[PBEsol] HfNbCSn (space group P63mc, hexagonal): c33 = 284.3 GPa, c44 = 110.3 GPa, VRH Poisson's ratio = 0.294, longitudinal acoustic velocity (polycrystalline average) = 5.090 km/s, speed of sound (shear waves, polycrystal) = 2.750 km/s, ΘD (elastic) = 361.7 K